DFT results

crystal	symmetry	functional	imaginary part of the interband dielectric function at 3 eV	imaginary part of the interband dielectric function at 5 eV
YSc2Mg8	C2/m, monoclinic	r2SCAN	8.3	3.6